First-principles data

| compound | space group | functional | result |
|---|---|---|---|
| Cu9Ga13S24 | P-4 | HSE06+D3 | cell volume 858.4 Å³; number of atoms in the cell 46; volume per atom 18.66 Å³ |
| KIrS2 | R3m | SOGGA11-X | unit cell volume (hexagonal axes) 243.4 Å³; number of formula units Z 3 |
| Al5P2AsN2 | I-4m2 | PET-MAD-S 1.6 (machine-learned potential) | unit cell volume 321.4 Å³; number of atoms in the cell 20 |
| Ag4V2O7 | Pbca | revPBE+D3 | unit cell volume (Z = 16) 2854 Å³ |